DFT results

Compound  Symmetry  Case  Method  Remark  Result
chalcopyrite CuTlSe2  -  -  r²SCAN  -  calculated energy gap 0.00 eV
Ge2SbS3  #11  at 300 K  r2SCAN+rVV10  metallic, and in good metals electrons carry most of the heat; the lattice part leaves out scattering by electrons, so may be too high  phonon thermal conductivity in the a direction inside one 100 nm grain 0.50 W/(m·K); κL ∥ b (within one 100 nm grain) 4.3 W/(m·K); grain-interior phonon thermal conductivity parallel to c at 100 nm grain size 0.61 W/(m·K)